## lithium triniobate (space group No. 15), 300 K
r2SCAN meta-GGA results
phonon frequency below which 50% of the heat is carried: 61 1/cm
phonon frequency below which 90% of the heat is carried: 227 1/cm

## Ba2LaSbO6 (space group No. 225)
DFT (PBEsol) results
lowest zone-center optical phonon frequency (negative if imaginary): -123.3 1/cm